Calculated properties

r²SCAN with independent particles and HSE06's gap gives ScSBr (space group P42/mmc) an electronic permittivity by independent particles of 5.25, a spread of the onset of absorption between polarisations of 0.11 eV, a limiting solar efficiency of a film 500 nm thick of 2.6 % and an absorption coefficient at 589 nm of 0.00 per μm.
r²SCAN+rVV10 with independent particles and HSE06's gap gives chalcopyrite cadmium germanium diphosphide an electronic permittivity by independent particles of 10.08, a spread of the onset of absorption between polarisations of 0.23 eV, a limiting solar efficiency of a film 500 nm thick of 22.7 % and an absorption coefficient at 589 nm of 2.40 per μm. Experimentally, CdGeP2 (I-42d) has an electronic permittivity of 9.85 (chalcopyrite).
r²SCAN+rVV10 with independent particles and r²SCAN+rVV10's gap gives KScSe2 (space group R-3m) (gap: own, wavelength: 589, thickness: 500) an electronic permittivity by independent particles of 6.40.
r²SCAN with independent particles and HSE06's gap predicts that La2Se3 (dilanthanum triselenide) (space group P-3m1) (gap: HSE06, wavelength: 589, thickness: 500) has an electronic permittivity by independent particles of 6.92.
r²SCAN+rVV10 with independent particles and G0W0's gap gives InZrCl4F (space group C2/m) an electronic permittivity by independent particles of 3.57.
an independent-particle absorption spectrum (r²SCAN, shifted to HSE06's gap) predicts that ordered Ga0.5Al0.5Sb (space group R3m) has an electronic permittivity by independent particles of 11.69, a long-wave birefringence by independent particles of 0.025, a long-wave refractive index by independent particles of 3.42, a spread of the onset of absorption between polarisations of 0.06 eV and a calculated height of the onset of absorption above the band gap of 0.08 eV.
r²SCAN with independent particles and HSE06's gap gives Ba2P2Se6 (barium hexaselenodiphosphate(IV)) (space group P2_1/c) an electronic permittivity by independent particles of 5.63, a Abbe number of 12.3, a spread of the onset of absorption between polarisations of 0.08 eV, a limiting solar efficiency of a film 500 nm thick of 2.0 % and an absorption coefficient at 589 nm of 0.00 per μm.
r²SCAN+rVV10 with independent particles and HSE06's gap predicts that Tl2PdI4Br2 (space group Pc) (gap: HSE06, wavelength: 589, thickness: 500) has an electronic permittivity by independent particles of 10.61.
an independent-particle absorption spectrum (r²SCAN, shifted to HSE06's gap) gives MgBe2N2 (space group P-3m1) an electronic permittivity by independent particles of 4.14, a long-wave birefringence by independent particles of 0.068, a long-wave refractive index by independent particles of 2.04, a Abbe number of 51.9, a spread of the onset of absorption between polarisations of 0.35 eV and a calculated height of the onset of absorption above the band gap of 1.19 eV.
an independent-particle absorption spectrum (r²SCAN, shifted to HSE06's gap) gives NbOI3 (niobium(V) oxytriiodide) (space group C2) an electronic permittivity by independent particles of 7.73, a long-wave birefringence by independent particles of 0.338, a long-wave refractive index by independent particles of 2.78 and a calculated height of the onset of absorption above the band gap of 0.38 eV.
r²SCAN+rVV10 with independent particles and HSE06's gap gives SbTeCl (space group P3m1) an electronic permittivity by independent particles of 10.23, a spread of the onset of absorption between polarisations of 0.34 eV and an absorption coefficient at 589 nm of 2.70 per μm.
r²SCAN with independent particles and HSE06's gap gives Na3Br3(ClO2)2 (space group C2/m) (gap: HSE06, wavelength: 589, thickness: 500) an electronic permittivity by independent particles of 3.45.